DFT results

amorphous 46Ga₂O₃–54ZnO (mol%)
functional: r2SCAN+rVV10
remark: a learned potential made the glass
density d: 5.27 g/cm3